Simulation summary

| Compound | Symmetry | System | Theory | Remark | Result |
|---|---|---|---|---|---|
| alpha-Al$_{2}$O$_{3}$ | - | $\mathrm{Ga_{Al}}$-$\mathrm{O_{i}}$ pair | HSE06 hybrid DFT | - | binding energy (positive if they attract) (Ga_Al(0) + O_i(+1) → Ga_Al–O_i(+1)) 0.15 eV; binding energy (positive if they attract) (Ga_Al(0) + O_i(0) → Ga_Al–O_i(0)) 0.03 eV; binding energy (positive if they attract) (Ga_Al(0) + O_i(-2) → Ga_Al–O_i(-2)) 0.22 eV |
| InGaZnO$_{4}$ | P2/m, no. 10 | $\mathrm{N_{O}}$-$\mathrm{V_{Ga}}$ pair, chemically ordered alloy | HSE06 hybrid DFT | the host may rearrange around N_O–v_Ga(0); the host may rearrange around v_Ga(0); v_Ga can rearrange into a lower defect | binding energy (positive if they attract) (N_O(0) + v_Ga(0) → N_O–v_Ga(0)) 3.36 eV |
| zinc-blende BN | - | $\mathrm{S_{N}}$-$\mathrm{H_{i}}$ pair | HSE06 hybrid DFT | S_N–H_i(+2) is lower with its parts further apart | binding energy (positive if they attract) (Fermi level at the valence band's top) -1.22 eV |
| monoclinic HfO$_{2}$ | - | $\mathrm{Nb_{Hf}}$-$\mathrm{Si_{Hf}}$ pair | HSE06 hybrid DFT | some electrons of Si_Hf(-2) may be the host's own | binding energy (positive if they attract) (Nb_Hf(-1) + Si_Hf(-2) → Nb_Hf–Si_Hf(-3)) -0.23 eV |
| monoclinic ZrO$_{2}$ | P2$_{1}$/c, no. 14 | $\mathrm{Ga_{Zr}}$-$\mathrm{Mg_{Zr}}$ pair | HSE06 hybrid DFT | - | binding energy (positive if they attract) (Ga_Zr(-1) + Mg_Zr(-2) → Ga_Zr–Mg_Zr(-3)) -0.16 eV |
| HfZrO4 | Pc | Al on Hf's site next to C on O's site, an ordered alloy | HSE06 hybrid DFT | the host may rearrange around C_O(+4) | binding energy (positive if they attract) (Al_Hf(-1) + C_O(+4) → Al_Hf–C_O(+3)) 2.82 eV |
| β-Si$_{3}$N$_{4}$ | - | $\mathrm{H_{i}}$-$\mathrm{O_{i}}$ pair | PBE0 | - | binding energy (positive if they attract) (H_i(+1) + O_i(0) → H_i–O_i(+1)) 0.43 eV |
| diamond cubic Si | Fd$\bar{3}$m, no. 227 | $\mathrm{Ge_{Si}}$-$\mathrm{P_{Si}}$ pair | HSE06 hybrid DFT | - | binding energy (positive if they attract) (Fermi level at the valence band's top) 0.00 eV; binding energy (positive if they attract) (Fermi level at mid-gap) 0.00 eV; binding energy (positive if they attract) (Fermi level at the conduction band's bottom) 0.00 eV; binding energy (positive if they attract) (between neutral defects) 0.00 eV |
| wurtzite ZnO | - | $\mathrm{Sn_{Zn}}$-$\mathrm{V_{O}}$ pair | HSE06 hybrid DFT | - | binding energy (positive if they attract) (Sn_Zn(+2) + v_O(0) → Sn_Zn–v_O(+2)) 1.09 eV |
| rutile GeO2 | P42/mnm | vacancy of Ge next to interstitial H | HSE06 hybrid DFT | v_Ge–H_i can rearrange into a lower defect; v_Ge(-4) may not be converged; v_Ge can rearrange into a lower defect | binding energy (positive if they attract) (v_Ge(-4) + H_i(+1) → v_Ge–H_i(-3)) 3.46 eV |
| anatase TiO2 | I41/amd | Y on Ti's site next to Y on Ti's site | r2SCAN meta-GGA | - | binding energy (positive if they attract) (Y_Ti(0) + Y_Ti(0) → Y_Ti–Y_Ti(0)) -0.04 eV; binding energy (positive if they attract) (Y_Ti(-1) + Y_Ti(0) → Y_Ti–Y_Ti(-1)) 0.03 eV; binding energy (positive if they attract) (Y_Ti(-1) + Y_Ti(-1) → Y_Ti–Y_Ti(-2)) -0.13 eV |
| 4H-SiC | - | $\mathrm{Cl_{C}}$-$\mathrm{C_{i}}$ pair | HSE06 hybrid DFT | Cl_C–C_i(0) has rearranged away from the named sites | binding energy (positive if they attract) (between neutral defects) 3.95 eV |
| diamond-cubic Ge | - | $\mathrm{C_{Ge}}$-$\mathrm{Li_{i}}$ pair | r2SCAN meta-GGA | - | binding energy (positive if they attract) (C_Ge(0) + Li_i(+1) → C_Ge–Li_i(+1)) -0.10 eV |
| cubic InP | F$\bar{4}$3m, no. 216 | $\mathrm{Cd_{In}}$-$\mathrm{Sn_{In}}$ pair | r2SCAN meta-GGA | - | binding energy (positive if they attract) (Cd_In(-1) + Sn_In(+1) → Cd_In–Sn_In(0)) 0.30 eV |
| rhombohedral LaAlO$_{3}$ | R$\bar{3}$c, no. 167 | $\mathrm{Hf_{Al}}$-$\mathrm{V_{La}}$ pair | PBE0 | - | binding energy (positive if they attract) (Hf_Al(+1) + v_La(-2) → Hf_Al–v_La(-1)) 0.70 eV; binding energy (positive if they attract) (Hf_Al(+1) + v_La(-3) → Hf_Al–v_La(-2)) 0.78 eV |
| beta-Ga2O3 | C2/m | Ge on Ga's site next to Hf on Ga's site | HSE06 hybrid DFT | - | binding energy (positive if they attract) (Fermi level at the host's own trapped hole's level) -0.32 eV; binding energy (positive if they attract) (Fermi level at mid-gap) -0.32 eV; binding energy (positive if they attract) (Fermi level at the conduction band's bottom) -0.32 eV; binding energy (positive if they attract) (between neutral defects) -0.32 eV |